Task: estimate the SevenNet-0 (machine-learned potential) result for Li4FeF7 [F-43m].
Answer: unit cell volume 603.4 Å³ and number of atoms in the cell 48

Task: estimate the GGA-PBEsol result for rock-salt rubidium fluoride [Fm3̄m, cubic].
Answer: unit cell volume 176.5 Å³ and number of formula units Z 4

Q: What does SOGGA give for monoclinic Rb₄HClBr₂ [P2/m, monoclinic]?
A: The cell volume V is 285.9 Å³, the number of atoms in the cell is 8 and the volume per atom is 35.73 Å³.

Task: estimate the r2SCAN+D3(BJ) result for triclinic Sc₂Si₄O₁₁ [P1̄, triclinic].
Answer: unit cell volume (Z = 1) 242.6 Å³

Q: What does r2SCAN+rVV10 give for triclinic MnZn₇In₁₆Sn₈Sb₃₁I [P1, triclinic]?
A: The unit-cell volume is 2122 Å³, the number of atoms in the cell is 64 and the volume per atom is 33.15 Å³.

Task: estimate the PET-OMat-S (machine-learned potential) result for hexagonal CsTiBr₃ [P6₃/mmc, hexagonal].
Answer: unit cell volume (Z = 2) 334.1 Å³

Task: estimate the r²SCAN result for tetragonal Sc₂CuAg₂ [I4/mmm, tetragonal].
Answer: unit cell volume (10 atoms) 180.1 Å³

Task: estimate the GGA-PBE result for cubic palladium [Im3̄m, cubic].
Answer: cell volume (2 atoms) 30.87 Å³

Q: What does GGA-PBEsol give for rhombohedral BiAlO₃ [R3̄c, rhombohedral]?
A: The conventional cell volume (hexagonal axes) is 321.7 Å³, the number of formula units Z is 6 and the volume per atom is 10.72 Å³.

Q: What does r2SCAN+rVV10 give for monoclinic Cu₃ZnTi₂₄Se₄₈Br [Pm, monoclinic]?
A: The unit-cell volume (77 atoms) is 1828 Å³.

Task: estimate the GGA-PBEsol result for tetragonal IrNi₂GaB [P4/mmm, tetragonal].
Answer: volume of the unit cell (5 atoms) 58.33 Å³

Task: estimate the PBE+D3(BJ) result for rock-salt aluminum arsenide [Fm3̄m, cubic].
Answer: conventional cell volume 144.2 Å³ and number of atoms in the cell 8

Q: What does GGA-PBEsol give for rhombohedral PdCu₂Li₂ [R3̄m, rhombohedral]?
A: The conventional cell volume (hexagonal axes, Z = 3) is 181.9 Å³.

Q: What does MS-PBEl give for rhombohedral SnSb₃ [R3̄m, rhombohedral]?
A: The cell volume (hexagonal axes, Z = 6) is 696.7 Å³.

Task: estimate the GGA-PBE result for NiMo [Pm-3m].
Answer: volume of the unit cell (Z = 1) 26.83 Å³ and volume per atom 13.41 Å³

Task: estimate the GGA-PBEsol result for monoclinic HfZr₂SiO₈ [Pm, monoclinic].
Answer: volume of the unit cell 137.0 Å³, number of formula units Z 1 and volume per atom 11.42 Å³

Task: estimate the MACE-MPA-0 (machine-learned potential) result for monoclinic La₃Tl₃S₃TeSe₂ [Cm, monoclinic].
Answer: unit-cell volume 778.8 Å³ and number of formula units Z 2

Q: What does rev-vdW-DF2 give for beta-oxygen (remark: doubtful: the pseudopotential, basis or grid may have caused an error)?
A: The conventional cell volume (hexagonal axes, 6 atoms) is 107.3 Å³.

Task: estimate the PET-OMat-S (machine-learned potential) result for cubic Li₃La [Pm3̄m, cubic].
Answer: cell volume V 108.1 Å³ and number of atoms in the cell 4

Q: What does GGA-PBEsol give for trigonal CaMn₂P₂ [P3̄m1, trigonal]?
A: The unit cell volume is 80.58 Å³ and the number of atoms in the cell is 5.

Q: What does r²SCAN give for Na5NbO5 [C2/c]?
A: The unit cell volume (44 atoms) is 610.7 Å³.

Q: What does MACE-MPA-0 (machine-learned potential) give for hexagonal CoAl₆Ge₂ [P6̄, hexagonal]?
A: The conventional cell volume is 148.4 Å³, the number of formula units Z is 1 and the volume per atom is 16.49 Å³.

Task: estimate the r²SCAN result for G-phase Mg₆Ni₁₆Ge₇.
Answer: cell volume 1494 Å³ and number of formula units Z 4

Q: What does r²SCAN give for RaCuTe2O7 [Ama2]?
A: The unit cell volume is 639.3 Å³, the number of formula units Z is 4 and the volume per atom is 14.53 Å³.